According to r²SCAN+D3(BJ), AgLiCs2Cl4 (No. 99) has a conventional cell volume (Z = 1) of 235.2 Å³.
According to revPBE, AgNi (No. 187) has a conventional cell volume (2 atoms) of 29.56 Å³.
According to DFT (r2SCAN), Ti4GeN3 (R-3m) has a conventional cell volume (hexagonal axes, 24 atoms) of 268.6 Å³.
At the r²SCAN+D4 level, C6H8N2O4S (P21/m) shows a conventional cell volume (Z = 2) of 422.7 Å³.
At the DFT-PBEsol level, Pd2AgZn6 (P-62m) shows a conventional cell volume (9 atoms) of 129.2 Å³ and a volume per atom of 14.36 Å³.
At the DFT-PBE level, Li4Si (No. 166) shows a conventional cell volume (hexagonal axes, Z = 3) of 226.2 Å³ and a volume per atom of 15.08 Å³.
According to rVV10, AgTlSnCl5F (P1) has a conventional cell volume of 238.0 Å³, a number of formula units Z of 1 and a volume per atom of 26.45 Å³.
According to DFT (r2SCAN), Gd3Pt2AuIn3 (P-62m) has a conventional cell volume (9 atoms) of 201.9 Å³.